{"formula": "ScAlO3 perovskite", "sg": "Pnma", "case": "interstitial O, in the growth that favours it most", "xc": "r²SCAN with HSE06 band edges", "remark": "further charges may be stable", "formation energy E_f of the defect with charge +1 for a Fermi level at the top of the valence band [eV]": 3.25, "formation energy E_f of the defect with charge 0 for a Fermi level at the top of the valence band [eV]": 4.34, "formation energy E_f of the defect with charge -1 for a Fermi level at the top of the valence band [eV]": 8.30, "formation energy E_f of the defect with charge -2 for a Fermi level at the top of the valence band [eV]": 11.41}